Q: What does DFT-r2SCAN give for GaCu12Si3 in P4/mmm?
A: The elastic shear modulus is 64.1 GPa, the Young's modulus (Y) is 170 GPa, the Poisson ratio (ν) is 0.32, the calculated density is 8.10 g/cm^3, the modulus of hydrostatic compression is 160 GPa and the AU is 0.69.

Q: What does DFT-r2SCAN give for AlPtNiMg in F-43m?
A: The elastic shear modulus is 37.3 GPa, the Young's modulus (Y) is 103 GPa, the Poisson ratio (ν) is 0.39, the calculated density is 9.21 g/cm^3, the modulus of hydrostatic compression is 153 GPa and the AU is 13.

Task: estimate the DFT-r2SCAN result for La2Ca4As3O2 in I4/mmm.
Answer: elastic shear modulus 42.0 GPa, Young's modulus (Y) 105 GPa, Poisson ratio (ν) 0.25, calculated density 4.54 g/cm^3, modulus of hydrostatic compression 68.8 GPa and AU 0.43

Task: estimate the DFT-r2SCAN result for Sn2Ir2La in P4/nmm.
Answer: elastic shear modulus 38.6 GPa, Young's modulus (Y) 106 GPa, Poisson ratio (ν) 0.37, calculated density 11.5 g/cm^3, modulus of hydrostatic compression 137 GPa and AU 0.03

Q: What does DFT-r2SCAN give for Y5Ge4 in Cmce?
A: The elastic shear modulus is 28.6 GPa, the Young's modulus (Y) is 76.1 GPa, the Poisson ratio (ν) is 0.33, the calculated density is 5.57 g/cm^3, the modulus of hydrostatic compression is 74.8 GPa and the AU is 5.3.

Q: What does DFT-r2SCAN give for Bi2BaCs in C2/m?
A: The elastic shear modulus is 8 GPa and the Young's modulus (Y) is 20 GPa.

Task: estimate the DFT-r2SCAN result for beta-TaON in P2_1/c.
Answer: elastic shear modulus 142 GPa and Young's modulus (Y) 366 GPa

Q: What does r2SCAN+U give for cubic Cr3B7O13Cl boracite?
A: The elastic shear modulus is 103 GPa, the Young's modulus (Y) is 256 GPa, the Poisson ratio (ν) is 0.25, the calculated density is 3.55 g/cm^3, the modulus of hydrostatic compression is 171 GPa and the AU is 0.22.

Q: What does r2SCAN+rVV10 give for Cd2Ba3Sb4 in C2/m?
A: The elastic shear modulus is 21.6 GPa, the Young's modulus (Y) is 54.3 GPa, the Poisson ratio (ν) is 0.26, the calculated density is 5.96 g/cm^3, the modulus of hydrostatic compression is 36.6 GPa and the AU is 0.53.

Task: estimate the DFT-r2SCAN result for Ga3Au4La2Si in P-4m2.
Answer: elastic shear modulus 36.7 GPa, Young's modulus (Y) 98.6 GPa, Poisson ratio (ν) 0.34, calculated density 10.5 g/cm^3, modulus of hydrostatic compression 104 GPa and AU 0.37

Task: estimate the DFT-r2SCAN result for GaCoMn in I4mm.
Answer: elastic shear modulus 71 GPa and Young's modulus (Y) 186 GPa

Q: What does DFT-r2SCAN give for YCa3B8O15N in P6_3?
A: The elastic shear modulus is 96 GPa and the Young's modulus (Y) is 243 GPa.